{"formula": "pyrite-type nickel diarsenide (NiAs2)", "xc": "r2SCAN meta-GGA", "distance to the convex hull [meV per atom]": 18, "cohesive energy per atom [eV/atom]": 3.73, "N(EF) [per eV per atom]": 0.22, "bare electronic specific heat coefficient γ [mJ/(mol K²)]": 1.53, "ρ [g/cm3]": 7.29, "lab value": "density = 7.24 g/cm³ (pyrite, 298 K)"}
{"formula": "Bi1 Co1 Te1", "sg": "Pmn2_1", "xc": "PBEsol+DMFT", "electronic heat capacity coefficient [mJ/(mol K²)]": 4.023}
{"formula": "amorphous Si69B31 oxynitride with 45% N", "xc": "r2SCAN+rVV10", "remark": "a learned potential made the glass", "phonon entropy at 300 K [k_B per atom]": 1.37, "zero-point vibrational energy [meV per atom]": 116}
{"formula": "Ca3 Pt1 Zn3", "sg": "C2/m", "xc": "r2SCAN meta-GGA", "distance to the convex hull [meV per atom]": 34, "cohesive energy per atom [eV/atom]": 2.84, "N(EF) [per eV per atom]": 0.54, "bare electronic specific heat coefficient γ [mJ/(mol K²)]": 8.96, "ρ [g/cm3]": 5.16, "ΔHf (incl. SOC) [eV/atom]": -0.497}
{"formula": "Ni2 Ta1", "sg": "Immm", "xc": "DFT (PBEsol)", "entropy at 298.15 K [J/(mol K)]": 98.64}
{"formula": "Pb1 Ta1 Ti2", "sg": "P4/mmm", "xc": "DFT (PBEsol)", "lowest Γ-point phonon frequency excluding acoustic modes (imaginary reported as negative) [cm⁻¹]": 102.0, "direction-averaged CLTE at 300 K [ppm/°C]": 9.287, "Grüneisen constant γ at 300 K": 1.653, "constant-pressure heat capacity (Cp) at 300 K [J/(mol K)]": 97.72, "entropy at 298.15 K [J/(mol K)]": 139.40}
{"formula": "Ga1 Nb1 Zr1", "sg": "I4/mmm", "xc": "PBEsol+DMFT", "electronic heat capacity coefficient [mJ/(mol K²)]": 7.068}
{"formula": "La2 O1 S2", "sg": "Cmc2_1", "xc": "r2SCAN meta-GGA", "lattice vibrational entropy at 50 K [J/(mol K)]": 15.0, "lattice vibrational entropy at 100 K [J/(mol K)]": 49.5, "lattice vibrational entropy at 200 K [J/(mol K)]": 111.0, "lattice vibrational entropy at 298 K [J/(mol K)]": 154.5, "lattice vibrational entropy at 600 K [J/(mol K)]": 237.5, "lattice vibrational entropy at 1000 K [J/(mol K)]": 300.5}